Computed values

1T-platinum disulfide by r²SCAN with spin–orbit coupling (remark: The undoped crystal's own electrons and holes change the coefficient by 10 μV/K or more up to 10¹⁸ per cm³ at 600 K and up to 10¹⁹ at 900 K, and the second set's often at heavier doping and lower temperature too. Those values, of which some even have their sign reversed, hang on the gap, and on giving electrons and holes the same relaxation time. r2SCAN usually makes a gap too narrow. HSE06 gives these bands a gap of 1.29 eV) → undoped Seebeck coefficient with scattering by density of states (600 K) -426 μV/K, undoped Seebeck coefficient with scattering by density of states (900 K) -189 μV/K
In₂Te₂S [Imm2] by HSE06 with spin–orbit coupling → undoped Seebeck coefficient with scattering by density of states (900 K) -872 μV/K
Ca₂Sb₂O₂Se₃ [C2/m] by HSE06 with spin–orbit coupling → undoped Seebeck coefficient with scattering by density of states (300 K) 566 μV/K, undoped Seebeck coefficient with scattering by density of states (600 K) 313 μV/K, undoped Seebeck coefficient with scattering by density of states (900 K) 230 μV/K
Bi4SnS7 [P-3m1] by HSE06 with spin–orbit coupling → undoped Seebeck coefficient with scattering by density of states (300 K) -820 μV/K, undoped Seebeck coefficient with scattering by density of states (600 K) -396 μV/K, undoped Seebeck coefficient with scattering by density of states (900 K) -254 μV/K